r²SCAN run on a-SiO2/a-HfO2 (oxide layer: 75% Ra + 25% Sc) (remark: a learned potential made the glass) finished: threshold shift = -1.03 V, added thickness = 3.30 Å, energy per cation from its crystalline oxide = -0.939 eV
HSEsol+SOC run on Ru3RhSn8 (P422), -1% biaxial strain in the (100) plane finished: density of states within about 0.4 eV of the Fermi level = 0.393 states/eV per atom, energy relative to the unstrained cell = 3.295 meV/atom, mean in-plane stress, positive in tension = -2.871 GPa
HSE run on CdZnO2 (Cmc21) finished: computed band gap = 1.4 eV
r²SCAN+U run on CsNpI4 (C2/c) finished: electrons per atom (filled shells, Cs 5p) = 6.0, band centre from the valence band top (filled shells, Cs 5p) = -7.90 eV, electrons per atom (filled shells, Np 6d) = 1.8, electrons per atom (filled shells, Np 5f) = 4.2, band centre from the valence band top (filled shells, Np 5f) = -0.67 eV, electrons per atom (filled shells, I 5p) = 5.4
r²SCAN+rVV10 run on Pm-3m PrCd(111) on P63/mmc Tc(0001) finished: work of separation = 2.73 J/m², shortest distance across = 2.78 Å, contact potential = -1.08 eV
r²SCAN run on CsZn2(BO3)Cl2 (R32) finished: largest Pockels coefficient = 0.52 pm/V, largest n3r = 1.95 pm/V, largest n3r over the permittivity along the field = 0.43 pm/V
r²SCAN run on BaY5Zn6 (Cmmm) finished: interband ε2 (0.5 eV) = 59, interband ε2 (0.75 eV) = 28, interband ε2 (1 eV) = 20, interband ε2 (1.25 eV) = 21, interband ε2 (1.5 eV) = 20, interband ε2 (2 eV) = 17
r²SCAN+rVV10 run on C17H16N2 (P-1) finished: elastic constant (C11) = 20.2 GPa, elastic constant (C12) = 7.1 GPa, elastic constant (C13) = 8.6 GPa, elastic constant (C22) = 18.8 GPa, elastic constant (C23) = 6.1 GPa, elastic constant (C33) = 24.2 GPa
r²SCAN run on HfTiSn (P-62m) finished: states at the Fermi level = 0.52 per eV per atom
HSE run on LiReO3 (R3c) finished: computed least direct gap = 0.73 eV
HSE run on Pu3As2O2 (C2/m) finished: computed gap of one spin = 1.61 eV
r²SCAN+rVV10 run on NaGaI2 (P4/mmm) finished: energy above hull = 73 meV/atom, cohesive energy = 2.63 eV/atom, density = 4.27 g/cm³, formation energy with spin-orbit coupling = -0.854 eV/atom
r²SCAN run on ZnGaSnSb3 (Imm2) finished: computed band gap = 0.0 eV
PET-OMat-S (machine-learned potential) run on BiTlSeTe (P-6m2) finished: formation energy = -0.4 eV/atom
r²SCAN run on RbTl2F7 (Cmmm), (100) surface, 3.4 Å film finished: surface ionization energy = 9.1 eV
r²SCAN run on reidite (ZrSiO4) finished: bulk modulus = 246 GPa; vs experiment: ZrSiO4 (zircon, I41/amd): bulk modulus = 227 GPa (single crystal, linear P-V fit, static compression XRD)